Calculated properties

trigonal barium zinc niobate (Ba3ZnNb2O9) (P-3m1), (0001)-oriented surface, terminated by half a layer of Zn, with BaO3 beneath, from the bulk band edges; r²SCAN; surface ionization potential (IP): 4.6 eV
CsMgInTe3 (Cmcm); a learned potential, on a structure that the potential relaxed and DFT didn't; V_MLIP (MLIP-relaxed geometry, not DFT-relaxed): 35.71 Å³ per atom; energy of formation ΔEf from a machine-learned interatomic potential at the geometry optimized with that potential rather than DFT: -0.910 eV/atom; machine-learned force field energy above the hull of competing phases (MLFF-optimised geometry, not optimised by DFT): 38 meV per atom
rhombohedral Sc7BCl12 (R3), evaluated at temperature T = 600 K; r²SCAN; size of cubic forces relative to harmonic forces in per cent for classical thermal motion: 28; percent 4-phonon contribution to τ⁻¹ of heat-carrying phonons: 9; 100 × κC/(κP + κC): 21
ErZn2 (Imma); r²SCAN; real part of the dielectric function at 633 nm: -7.4; absorptive part ε2 of the complex permittivity for 633 nm light: 13
SrPdAgSb2 (I-4m2); r²SCAN+rVV10; real part of the dielectric function at 633 nm: -2.4; absorptive part ε2 of the complex permittivity for 633 nm light: 12
tetragonal MnPd3Pt12 (P4/mmm); r²SCAN; 3d-projected local density of states at the Fermi level per eV per manganese atom: 0.19; 4d-projected local density of states at the Fermi level per eV per palladium atom: 1.47; 5d-projected local density of states at the Fermi level per eV per platinum atom: 1.33
monoclinic EuCu2Sn2 (C2/m); r²SCAN; shear elastic modulus: 35.0 GPa; Young's modulus E: 90.0 GPa; transverse contraction ratio: 0.28; density ρ: 7.97 g/cm³; hydrostatic bulk modulus: 69.3 GPa; elastic anisotropy index Aᵁ: 0.64
cubic boron nitride (BN) (F-43m), oxygen at the nitrogen position; r²SCAN; trap level Et − Ev (+/-): 4.83 eV
monoclinic zirconia (P21/c), calcium–fluorine defect pair (Ca_Zr–F_O); HSE06 (remark: the host may rearrange around Ca_Zr(0)); association energy (neutral pair from neutral constituents, isolated defects minus complex): 4.12 eV
orthorhombic CuAgIn4Sn4 (Amm2); r²SCAN (remark: doubtful: it relaxed to a cell whose proportions differ from the given one's by over 8%); density of states within about 0.4 eV of the Fermi energy: 0.427 states/eV per atom; max. Γ phonon freq. (computed cell): 134.4 cm⁻¹; formation energy referenced to the Fmm2 phases of AgIn2Sn2 and CuIn2Sn2: 6.950 meV per atom
InAl4P5 (R3m), +0.5% biaxial strain in the (0001) plane; GFN1-xTB (tight binding); cell volume per atom: 23 Å³ per atom
monoclinic CdTeS3 (P21/c); r²SCAN; incompressibility: 21 GPa
zinc-blende ZnSe, chlorine–vacancy defect pair (Cl_Se–V_Se); r²SCAN (remark: the host may rearrange around Cl_Se–v_Se(+1)); metastable trap level Et − Ev (2+/+): 0.11 eV
cubic V3MoC3 (I-43m); r²SCAN; E_form: -0.5 eV/atom
tetragonal RuPtAg (P4/nmm); r²SCAN (remark: metallic, and in good metals electrons carry most of the heat); Pugh ratio (K/G): 2.30; longitudinal sound velocity: 4.68 km/s; transverse sound velocity: 2.45 km/s; average elastic wave velocity vm: 2.74 km/s; Debye temperature: 330 K; minimum lattice thermal conductivity: 0.87 W/(m K)
ScNiRh2B (P4/mmm); r²SCAN; Ni–B nearest-neighbor distance: 1.93 Å; Rh–B nearest-neighbor distance: 2.05 Å; Sc–Rh nearest-neighbor distance: 2.81 Å
orthorhombic LaZn4 (Cmcm); r²SCAN; elastic constant C11: 119 GPa; elastic constant C12: 51.7 GPa; elastic constant C13: 57.3 GPa; elastic constant C22: 106 GPa; elastic constant C23: 65.1 GPa; elastic constant C33: 100 GPa
YRhInAl4 (P4/mmm); r²SCAN; yttrium electric field gradient (Vzz): -1.17 ×10²¹ V/m²; asymmetry parameter of the electric field gradient at Y: 0.00; indium electric field gradient (Vzz): 7.26 ×10²¹ V/m²; asymmetry parameter of the electric field gradient at In: 0.00; abs(CQ) for In: 136 MHz; highest zero-field quadrupole resonance frequency of the In nuclei: 22.6 MHz
BeBO3 (P21/c); r²SCAN; E_form: -2.3 eV/atom
Fm-3m TaN(100) on P-62m SrP(10-10); r²SCAN+rVV10; shortest distance across the interface: 2.45 Å; interface dipole: 0.80 eV
monoclinic K2Pt2Ge (C2/c); r²SCAN; density ρ: 7.37 g/cm³; E_compound − E_competing phases: 7 meV per atom; cohesion energy: 3.78 eV/atom; D(EF): 0.23 per eV per atom
tetragonal Pb2ZrTiO6(110) [perovskite (100)] covered by Cu3Au-type HfIr3(110); r²SCAN+rVV10; shortest distance across the interface: 2.06 Å; interface dipole: 0.887 eV
K7LiSi8 (Pa-3); the study of doping limits (r²SCAN+rVV10, against HSE06's band edges); VBM-referenced Fermi energy at the hole-doping limit: 0.41 eV; E_CBM − E_pin for n-type doping: -0.13 eV; lower of the n-type and p-type doping limits: -0.13 eV
Li3PrSb2 (P-3m1); r²SCAN; interband ε2 at 3 eV: 11; interband ε2 at 5 eV: 10